Calculated properties

rhombohedral Cs₂N₂Te in #166 | r2SCAN+rVV10 shifted to the HSE06 gap | theoretical excess of the optical onset over the energy gap: 0.19 eV | absorption threshold for vertical transitions at α = 10 μm⁻¹: 2.57 eV | absorption coefficient at 589 nm from direct transitions: 0.00 per μm | ideal PCE at 0.5 μm absorber thickness (direct transitions only): 10.3 %
orthorhombic PuCuBaTe₃ in #63 | r2SCAN+rVV10 | electric field gradient (EFG) Vzz at barium nuclei: -2.67 ×10²¹ V/m² | EFG asymmetry parameter η at the Ba site: 0.67 | magnitude of the Ba quadrupole coupling constant: 15.2 MHz | highest NQR transition frequency for Ba: 8.17 MHz | electric field gradient (EFG) Vzz at copper nuclei: -0.91 ×10²¹ V/m² | EFG asymmetry parameter η at the Cu site: 0.58
Mn2Ga3 in P4/m | PBEsol+DMFT at 600 K with a fixed double counting, paramagnetic | DMFT bandgap Eg in the PM phase: 0.0 eV | largest equal-time local moment along one axis in DMFT: 3.16 Bohr magnetons | DMFT local moment m_loc on long timescales: 2.83 Bohr magnetons
CaAl2As2O7 in R32, electrons | HSE06 with spin–orbit coupling | maximum power factor divided by relaxation time at 300 K: 15 ×10¹⁰ W/(m K² s) | maximum power factor divided by relaxation time at 600 K: 28 ×10¹⁰ W/(m K² s) | maximum power factor divided by relaxation time at 900 K: 36 ×10¹⁰ W/(m K² s)